Computed values

Formula & Space group & Functional & Result \\
\hline
GaAsS4 & P21/c & r²SCAN+rVV10 & occupation n_3p per S atom 4.5; occupied S 3p band center relative to the valence band maximum -2.32 eV \\
Au2Ba8Ge & Cm & DFT-r2SCAN & occupation n_4p per Ge atom 4.4; band center ε_4p − E_F of occupied Ge states -1.17 eV \\
Tl2AsCl5 & I4mm & r²SCAN+rVV10 & occupation n_3p per Cl atom 5.4; occupied Cl 3p band center relative to the valence band maximum -2.03 eV \\
In2S3 (indium sulfide) & Cc & r²SCAN+rVV10 & occupation n_5s per In atom 0.9; occupied In 5s band center relative to the valence band maximum -6.29 eV; occupation n_5p per In atom 1.5; occupation n_3p per S atom 4.6; occupied S 3p band center relative to the valence band maximum -2.36 eV \\
Zn2IrBaGe & P4/mmm & DFT-r2SCAN & occupation n_5p per Ba atom 6.0; band center ε_5p − E_F of occupied Ba states -14.22 eV; occupation n_5d per Ir atom 8.4; band center ε_5d − E_F of occupied Ir states -3.58 eV; occupation n_3d per Zn atom 10; band center ε_3d − E_F of occupied Zn states -7.57 eV \\
Na2BaS2 & P-3m1 & r²SCAN+rVV10 & occupation n_5p per Ba atom 6.0; occupied Ba 5p band center relative to the valence band maximum -11.49 eV; occupation n_3p per S atom 5.4; occupied S 3p band center relative to the valence band maximum -0.68 eV \\
SnAu4Ag2Ca & R-3m & DFT-r2SCAN & occupation n_4d per Ag atom 9.9; band center ε_4d − E_F of occupied Ag states -4.69 eV; occupation n_5d per Au atom 9.8; band center ε_5d − E_F of occupied Au states -4.60 eV; occupation n_5s per Sn atom 1.7; band center ε_5s − E_F of occupied Sn states -7.30 eV \\
Ca2Ag5Zn4 & Immm & DFT-r2SCAN & occupation n_4d per Ag atom 9.9; band center ε_4d − E_F of occupied Ag states -5.05 eV; occupation n_3d per Zn atom 10; band center ε_3d − E_F of occupied Zn states -7.51 eV \\
In2PdTi & P4/mmm & DFT-r2SCAN & occupation n_5p per In atom 2.2; band center ε_5p − E_F of occupied In states -3.43 eV \\
V4P3 & Cmcm & DFT-r2SCAN & occupation n_3d per V atom 4.1; band center ε_3d − E_F of occupied V states -2.38 eV; occupation n_3p per P atom 3.7; band center ε_3p − E_F of occupied P states -4.58 eV \\
Ga2YSi & P4/mmm & DFT-r2SCAN & occupation n_4d per Y atom 2.5; band center ε_4d − E_F of occupied Y states -3.17 eV; occupation n_4s per Ga atom 1.2; band center ε_4s − E_F of occupied Ga states -6.15 eV; occupation n_4p per Ga atom 1.9; band center ε_4p − E_F of occupied Ga states -3.68 eV \\
Cu3Ni & I4/mmm & DFT-r2SCAN & occupation n_3d per Ni atom 9.0; band center ε_3d − E_F of occupied Ni states -1.37 eV; occupation n_3d per Cu atom 9.8; band center ε_3d − E_F of occupied Cu states -2.97 eV \\
PdGeSbO6 & C2/c & DFT-r2SCAN & occupation n_5s per Sb atom 0.7; occupied Sb 5s band center relative to the valence band maximum -9.01 eV; occupation n_5p per Sb atom 1.0; occupied Sb 5p band center relative to the valence band maximum -5.57 eV; occupation n_2p per O atom 5.0; occupied O 2p band center relative to the valence band maximum -3.70 eV \\
TaFeGa & Imma & DFT-r2SCAN & occupation n_4p per Ga atom 2.6; band center ε_4p − E_F of occupied Ga states -3.88 eV \\
NpMg3Cs2F12 & R-3m & r²SCAN+U & occupation n_2p per F atom 5.7; occupied F 2p band center relative to the valence band maximum -2.84 eV \\
Ni15VSb4 & P4/mmm & DFT-r2SCAN & occupation n_3d per V atom 3.9; band center ε_3d − E_F of occupied V states -2.96 eV; occupation n_3d per Ni atom 8.9; band center ε_3d − E_F of occupied Ni states -2.16 eV; occupation n_5s per Sb atom 1.6; band center ε_5s − E_F of occupied Sb states -11.12 eV \\